Computed values

* Mg2MnSbO6 [P1]: r²SCAN+U per-axis rms displacement of Mg atoms from equilibrium at 298 K 0.072 Å, per-axis rms displacement of Mn atoms from equilibrium at 298 K 0.060 Å, per-axis rms displacement of Sb atoms from equilibrium at 298 K 0.052 Å, per-axis rms displacement of O atoms from equilibrium at 298 K 0.071 Å
* Mn3Cr3O8 [C2/m]: r²SCAN+U per-axis rms displacement of Mn atoms from equilibrium at 298 K 0.070 Å, per-axis rms displacement of Cr atoms from equilibrium at 298 K 0.060 Å, per-axis rms displacement of O atoms from equilibrium at 298 K 0.072 Å
* ZnCN₂ [R3̄m, no. 166]: r²SCAN per-axis rms displacement of Zn atoms from equilibrium at 298 K 0.091 Å, per-axis rms displacement of C atoms from equilibrium at 298 K 0.084 Å, per-axis rms displacement of N atoms from equilibrium at 298 K 0.097 Å
* Ba₂Sb₂O₇ [Imma, no. 74]: r²SCAN per-axis rms displacement of Ba atoms from equilibrium at 298 K 0.092 Å, per-axis rms displacement of Sb atoms from equilibrium at 298 K 0.055 Å, per-axis rms displacement of O atoms from equilibrium at 298 K 0.084 Å
* orthorhombic SiAs2 [Pbam]: r²SCAN+rVV10 per-axis rms displacement of Si atoms from equilibrium at 298 K 0.108 Å, per-axis rms displacement of As atoms from equilibrium at 298 K 0.111 Å
* MnPSe3 [C2/m]: r²SCAN+rVV10 per-axis rms displacement of Mn atoms from equilibrium at 298 K 0.133 Å, per-axis rms displacement of P atoms from equilibrium at 298 K 0.102 Å, per-axis rms displacement of Se atoms from equilibrium at 298 K 0.115 Å
* Au3TaTe4 [P-43m]: r²SCAN+rVV10 per-axis rms displacement of Au atoms from equilibrium at 298 K 0.145 Å, per-axis rms displacement of Ta atoms from equilibrium at 298 K 0.097 Å, per-axis rms displacement of Te atoms from equilibrium at 298 K 0.122 Å
* 211 MAX phase AlV₂C: r²SCAN per-axis rms displacement of V atoms from equilibrium at 298 K 0.053 Å, per-axis rms displacement of Al atoms from equilibrium at 298 K 0.071 Å, per-axis rms displacement of C atoms from equilibrium at 298 K 0.059 Å
* PaLaN₂Te [I4mm, no. 107]: r²SCAN per-axis rms displacement of La atoms from equilibrium at 298 K 0.071 Å, per-axis rms displacement of Pa atoms from equilibrium at 298 K 0.067 Å, per-axis rms displacement of N atoms from equilibrium at 298 K 0.080 Å, per-axis rms displacement of Te atoms from equilibrium at 298 K 0.100 Å
* ScAgP₂S₆ [P3̄1c, no. 163]: r²SCAN+rVV10 per-axis rms displacement of Ag atoms from equilibrium at 298 K 0.244 Å, per-axis rms displacement of Sc atoms from equilibrium at 298 K 0.107 Å, per-axis rms displacement of P atoms from equilibrium at 298 K 0.099 Å, per-axis rms displacement of S atoms from equilibrium at 298 K 0.117 Å
* In₂Mg₆N [Fm3̄m, no. 225]: r²SCAN per-axis rms displacement of Mg atoms from equilibrium at 298 K 0.108 Å, per-axis rms displacement of In atoms from equilibrium at 298 K 0.103 Å, per-axis rms displacement of N atoms from equilibrium at 298 K 0.092 Å
* Ti₄Sr₂O₉F₂ [C2/m, no. 12]: r²SCAN per-axis rms displacement of Sr atoms from equilibrium at 298 K 0.099 Å, per-axis rms displacement of Ti atoms from equilibrium at 298 K 0.067 Å, per-axis rms displacement of O atoms from equilibrium at 298 K 0.092 Å, per-axis rms displacement of F atoms from equilibrium at 298 K 0.100 Å
* CoNaPO₄ [P2₁/c, no. 14]: r²SCAN+U per-axis rms displacement of Na atoms from equilibrium at 298 K 0.130 Å, per-axis rms displacement of Co atoms from equilibrium at 298 K 0.103 Å, per-axis rms displacement of P atoms from equilibrium at 298 K 0.094 Å, per-axis rms displacement of O atoms from equilibrium at 298 K 0.128 Å
* ordered Ba₁.₅Sr₀.₅MgSi₂O₇ [Cm, no. 8]: r²SCAN per-axis rms displacement of Ba atoms from equilibrium at 298 K 0.085 Å, per-axis rms displacement of Sr atoms from equilibrium at 298 K 0.088 Å, per-axis rms displacement of Mg atoms from equilibrium at 298 K 0.079 Å, per-axis rms displacement of Si atoms from equilibrium at 298 K 0.071 Å, per-axis rms displacement of O atoms from equilibrium at 298 K 0.094 Å
* YSiBO₅ [P3₁, no. 144]: r²SCAN per-axis rms displacement of Y atoms from equilibrium at 298 K 0.069 Å, per-axis rms displacement of Si atoms from equilibrium at 298 K 0.058 Å, per-axis rms displacement of B atoms from equilibrium at 298 K 0.065 Å, per-axis rms displacement of O atoms from equilibrium at 298 K 0.079 Å
* PdRhO2 [R-3m]: r²SCAN per-axis rms displacement of Pd atoms from equilibrium at 298 K 0.077 Å, per-axis rms displacement of Rh atoms from equilibrium at 298 K 0.054 Å, per-axis rms displacement of O atoms from equilibrium at 298 K 0.067 Å